When silver indium tin sulfide (Ag2In2SnS6) (space group C2/m, #12) is calculated with r²SCAN, the field gradient Vzz (Ag) is -10.3 ×10²¹ V/m², the field gradient's asymmetry (Ag) is 0.23, the field gradient Vzz (In) is 8.03 ×10²¹ V/m², the field gradient's asymmetry (In) is 0.10, the quadrupole coupling size (In) is 150 MHz and the highest NQR line (In) is 25.0 MHz.

We ran r2SCAN+U on lanthanum zinc nickel oxide (La2ZnNiO6) (space group R-3, #148) and found that its elastic constant (C15) is 21.4 GPa.

When Ga on Si's site next to Zr on Si's site in alpha-quartz SiO2 (space group P3221) is calculated with HSE06 (remark: the host may rearrange around Ga_Si–Zr_Si(+1)), the transition level above valence band (+1/0) is 0.29 eV and the transition level below conduction band (+1/0) is 7.50 eV.

We ran r2SCAN with spin–orbit coupling on V2RhAu (space group P4/mmm) and found that its magnetic anisotropy energy is -0.21 meV per magnetic atom.

When BaSnO3 (space group R-3m) is calculated with r²SCAN, the energy above hull is 114 meV/atom, the cohesive energy is 5.11 eV/atom, the density is 6.55 g/cm³ and the formation energy with spin-orbit coupling is -2.344 eV/atom. Experiment gives BaSnO3 (cubic, Pm-3m) a density of 7.24 g/cm³ (298 K).

We ran LAK on LuScAsTe (space group R3m, #160) and found that its density of states within about 0.2 eV of the Fermi level is 0.491 states/eV per atom and its mean Fermi velocity is 3.875 10⁵ m/s.

When the 121Sb Mössbauer spectrum of Y3Sb2S (space group Immm) is calculated with r2SCAN+rVV10, the isomer shift against InSb (Sb) is 1.59 mm/s, the quadrupole coupling (Sb) is 0.49 mm/s, the field gradient Vzz (Sb) is -1.12 ×10²¹ V/m² and the field gradient's asymmetry (Sb) is 0.72.

When Mg30CoSnO32 (space group P4/mmm) is calculated with r2SCAN+U, the formation energy is -2.88 eV/atom.

When Y3Rh4P4 (space group Immm) is calculated with r²SCAN, the elastic constant (C11) is 243 GPa, the elastic constant (C12) is 130 GPa, the elastic constant (C13) is 108 GPa, the elastic constant (C22) is 266 GPa, the elastic constant (C23) is 77.4 GPa and the elastic constant (C33) is 296 GPa.

When ruthenium aluminum germanide (Ru4AlGe5) (space group Amm2, #38) is calculated with PET-OMat-S (machine-learned potential), the volume is 14.7 Å³/atom.

When GdAg15Al7[BO3(OH)](BO4)7 (space group P1, #1) is calculated with r²SCAN, the volume is 10.9 Å³/atom.

We ran r²SCAN on intermetallic RhPdZn2 (space group P4/mmm, #123) and found that its interband ε2 (0.5 eV) is 15, its interband ε2 (0.75 eV) is 18, its interband ε2 (1 eV) is 19, its interband ε2 (1.25 eV) is 21, its interband ε2 (1.5 eV) is 24 and its interband ε2 (2 eV) is 18.

When cesium nickel ferrocyanide (space group Fm-3m, #225) is calculated with r²SCAN, the log moment slope with log volume is -0.24 and the hydrostatic bulk modulus is 64.9 GPa.

When indium(I) chloride (space group Cmcm, #63) is calculated with r2SCAN+rVV10, the nearest neighbours (In–Cl) is 2.81 Å.

When intermetallic NbNi2 (space group I4/mmm, #139) is calculated with PBEsol, the density of states within about 0.2 eV of the Fermi level is 0.574 states/eV per atom, the mean Fermi velocity is 3.478 10⁵ m/s, the shear modulus (Hill average) is 68.95 GPa, the Young's modulus (Hill average) is 187.4 GPa, the elastic constant C11 is 265.7 GPa and the elastic constant C12 is 229.6 GPa.

When Y4SiPSe2 (space group P2/m, #10) is calculated with r²SCAN (remark: metallic, and in good metals electrons carry most of the heat), the bulk over shear modulus is 1.47, the longitudinal sound speed is 5.53 km/s, the transverse sound speed is 3.30 km/s, the mean sound speed is 3.65 km/s, the Debye temperature is 376 K and the minimum lattice thermal conductivity is 0.81 W/(m K).

When InAsS3 (space group Cmc2_1, #36) is calculated with r2SCAN+rVV10, the hole mass (along a) is 0.35 m_e, the hole mass (along c) is 0.84 m_e and the hole mass (along b) is 14 m_e.

We ran r²SCAN on palladium gold fluoride (PdAuF6) (space group P2_1/c, #14) and found that its largest spin moment within a sphere is 0.52 μB, its mean spin splitting in the top 1 eV of filled states is 0.012 eV, its mean spin splitting in the bottom 1 eV of empty states is 0.027 eV and its best other order less best altermagnet is 0.5 meV per magnetic atom.

We ran r2SCAN with hybrid band edges on amorphous Zn0.9Si0.1O1.1 on GaN (remark: a learned potential made the glass; this method failed a lab check: barrier for electrons) and found that its electron barrier is -0.032 eV.

When intermetallic ScCuAg (space group P4/nmm, #129) is calculated with r²SCAN, the bulk modulus is 104 GPa.

We ran r²SCAN on palladium aluminum telluride (Pd8AlTe2) (space group C2/m, #12) and found that its formation energy is -0.41 eV/atom.

We ran r2SCAN+rVV10 on barium gold tin sulfide (BaAu2SnS4) (space group I222, #23) (at 300 K) and found that its frequency below which heat is carried in 100 nm grains (50%) is 33 cm-1 and its frequency below which heat is carried in 100 nm grains (90%) is 81 cm-1.

We ran r²SCAN on CdMoF6 (space group R-3) (+0.8% biaxial strain in the (0001) plane) and found that its calculated band gap is 0.58 eV.

We ran r²SCAN on SrRhO3 (space group I4/mcm) and found that its interband ε2 (3 eV) is 3.8 and its interband ε2 (5 eV) is 6.3.